## Mo4Fe25 (I-43m)
r2SCAN meta-GGA results
total magnetic moment: 61.32 μB/formula unit

## ilmenite-type CoTiO3
HSE06 hybrid DFT results
remark: not the ground state
total magnetic moment: 0.00 μB/formula unit

## K2Sr2N (R-3m)
r²SCAN+rVV10 results
magnetic moment: 0.00 μB per formula unit

## PbYBiSe4 (P2/m)
r²SCAN+rVV10 results
net moment: 0.00 μB per formula unit

## KTaO3 (Pm-3m)
r2SCAN meta-GGA results
net magnetic moment per formula unit: 0.00 μB

## Fr2MoCuI6 (Fm-3m)
PBEsol+U results
remark: not the ground state
net magnetic moment per formula unit: 3.0 μB

## InVI3 (R3c)
r2SCAN meta-GGA results
magnetic moment: 0.00 μB/formula unit

## CoRu3GeSi3 (Pm)
WC results
total magnetic moment: 0.37 μB per formula unit